{"formula": "AlB2-type TiB2", "sg": "P6/mmm", "experimental value": "Sommerfeld coefficient 1.08 mJ/(mol K²)", "xc": "PBEsol+DMFT", "electronic heat capacity coefficient γ [mJ/(mol K²)]": 1.071}